First-principles data

Crystal & Space group & Theory & Result \\
\hline
In$_{2}$LaSb & P4/mmm & r2SCAN+rVV10 & ΔE$_{hull}$ 70 meV/atom; cohesive energy 3.77 eV atom⁻¹; N(E$_{F}$) 0.51 per eV per atom; band value of the electronic specific heat coefficient 4.80 mJ/(mol K²); density 7.48 g/cm³; heat of formation with spin-orbit effects included -0.693 eV atom⁻¹ \\
AuMo$_{4}$Ta$_{5}$ & P4/mmm & r2SCAN & ΔE$_{hull}$ 42 meV/atom; cohesive energy 6.72 eV atom⁻¹; N(E$_{F}$) 0.83 per eV per atom; band value of the electronic specific heat coefficient 19.5 mJ/(mol K²); density 14.58 g/cm³; heat of formation with spin-orbit effects included -0.164 eV atom⁻¹ \\
Y4Ta2Sn3C3 & C2/c & r2SCAN & ΔE$_{hull}$ 106 meV/atom; cohesive energy 6.07 eV atom⁻¹; N(E$_{F}$) 0.34 per eV per atom; band value of the electronic specific heat coefficient 9.6 mJ/(mol K²); density 7.89 g/cm³; heat of formation with spin-orbit effects included -0.654 eV atom⁻¹ \\
GaMg$_{3}$Sn$_{2}$ & C2/c & r2SCAN & ΔE$_{hull}$ 137 meV/atom; cohesive energy 2.48 eV atom⁻¹; N(E$_{F}$) 0.37 per eV per atom; band value of the electronic specific heat coefficient 5.22 mJ/(mol K²); density 4.78 g/cm³; heat of formation with spin-orbit effects included -0.064 eV atom⁻¹ \\
CoGaSrZn$_{2}$ & P4/mmm & r2SCAN & ΔE$_{hull}$ 102 meV/atom; cohesive energy 2.67 eV atom⁻¹; N(E$_{F}$) 0.32 per eV per atom; band value of the electronic specific heat coefficient 3.75 mJ/(mol K²); density 5.82 g/cm³ \\
BiY$_{3}$ & P4$_{2}$/n & r2SCAN+rVV10 & ΔE$_{hull}$ 24 meV/atom; cohesive energy 4.46 eV atom⁻¹; N(E$_{F}$) 0.75 per eV per atom; band value of the electronic specific heat coefficient 7.08 mJ/(mol K²); density 6.40 g/cm³; heat of formation with spin-orbit effects included -0.550 eV atom⁻¹ \\
In$_{3}$Mg$_{2}$Pd$_{3}$ & P6$_{3}$/mcm & r2SCAN & ΔE$_{hull}$ 40 meV/atom; cohesive energy 3.42 eV atom⁻¹; N(E$_{F}$) 0.22 per eV per atom; band value of the electronic specific heat coefficient 4.08 mJ/(mol K²); density 7.98 g/cm³ \\
Na$_{3}$O$_{8}$RuTl$_{3}$ & C2/m & r2SCAN & ΔE$_{hull}$ 21 meV/atom; cohesive energy 3.77 eV atom⁻¹; N(E$_{F}$) 0.06 per eV per atom; band value of the electronic specific heat coefficient 2.2 mJ/(mol K²); density 7.20 g/cm³; heat of formation with spin-orbit effects included -1.182 eV atom⁻¹ \\
Ag$_{5}$Zr$_{3}$ & P4/mmm & r2SCAN & ΔE$_{hull}$ 72 meV/atom; cohesive energy 3.95 eV atom⁻¹; N(E$_{F}$) 0.49 per eV per atom; band value of the electronic specific heat coefficient 9.12 mJ/(mol K²); density 8.66 g/cm³ \\
Ag$_{4}$SbSn$_{3}$Sr$_{2}$ & P$\bar{4}$m2 & r2SCAN & ΔE$_{hull}$ 83 meV/atom; cohesive energy 3.11 eV atom⁻¹; N(E$_{F}$) 0.38 per eV per atom; band value of the electronic specific heat coefficient 9.0 mJ/(mol K²); density 6.98 g/cm³; heat of formation with spin-orbit effects included -0.371 eV atom⁻¹ \\
Ag$_{2}$InLa & Fm$\bar{3}$m & r2SCAN & ΔE$_{hull}$ 15 meV/atom; cohesive energy 3.42 eV atom⁻¹; N(E$_{F}$) 0.36 per eV per atom; band value of the electronic specific heat coefficient 3.36 mJ/(mol K²); density 8.35 g/cm³ \\
MgSb$_{3}$ & Pmm2 & r2SCAN+rVV10 & ΔE$_{hull}$ 108 meV/atom; cohesive energy 2.65 eV atom⁻¹; N(E$_{F}$) 0.30 per eV per atom; band value of the electronic specific heat coefficient 2.84 mJ/(mol K²); density 5.76 g/cm³; heat of formation with spin-orbit effects included -0.101 eV atom⁻¹ \\
AlLa$_{6}$Ni$_{2}$ & Immm & r2SCAN & ΔE$_{hull}$ 10 meV/atom; cohesive energy 4.30 eV atom⁻¹; N(E$_{F}$) 0.77 per eV per atom; band value of the electronic specific heat coefficient 16.29 mJ/(mol K²); density 6.22 g/cm³ \\
Au$_{4}$CaLa & I$\bar{4}$m2 & r2SCAN & ΔE$_{hull}$ 58 meV/atom; cohesive energy 4.05 eV atom⁻¹; N(E$_{F}$) 0.41 per eV per atom; band value of the electronic specific heat coefficient 5.76 mJ/(mol K²); density 10.87 g/cm³; heat of formation with spin-orbit effects included -0.773 eV atom⁻¹ \\
HfNb2P & Cmcm & r2SCAN & ΔE$_{hull}$ 1 meV/atom; cohesive energy 6.50 eV atom⁻¹; N(E$_{F}$) 0.40 per eV per atom; band value of the electronic specific heat coefficient 3.76 mJ/(mol K²); density 9.41 g/cm³; heat of formation with spin-orbit effects included -0.847 eV atom⁻¹ \\
GeLa$_{2}$ & Pnma & r2SCAN & ΔE$_{hull}$ 34 meV/atom; cohesive energy 4.65 eV atom⁻¹; N(E$_{F}$) 0.67 per eV per atom; band value of the electronic specific heat coefficient 4.74 mJ/(mol K²); density 6.15 g/cm³ \\